Simulation summary

When the calcium lanthanum iron oxide CaLa<sub>2</sub>FeO<sub>6</sub> in C2/m, monoclinic is calculated with r²SCAN+U, the calculated band gap is 1.03 eV.

When intermetallic ZrPd<sub>8</sub> in I4/mmm, tetragonal is calculated with r2SCAN meta-GGA, the calculated band gap is 0.00 eV.

When Ca2ZnWO6 in R3 is calculated with DD-RSH-CAM, the calculated band gap is 5.79 eV.

We ran HSE06 hybrid DFT on Mg2ZnTe3 in Cmc21 and found that its calculated band gap is 3.03 eV.

When K2BaSnI6 in R3 (+1.6% uniaxial strain along [11-20]) is calculated with HSE06 hybrid DFT, the calculated band gap is 3.61 eV.

When the cadmium zinc tin antimonide CdZnSn<sub>2</sub>Sb<sub>4</sub> in I-4, tetragonal is calculated with HSE06 hybrid DFT, the calculated band gap is 0.28 eV.

We ran DFT-LDA on C2H6N10O2 in P-1 (at 3 GPa) and found that its calculated band gap is 3.14 eV.

We ran AM05 on intermetallic ZrAu<sub>3</sub> in P6<sub>3</sub>/mmc, hexagonal and found that its calculated band gap is 0.00 eV.